## CdAt2 (I-42d)
HSE06 results
computed energy band gap: 2.54 eV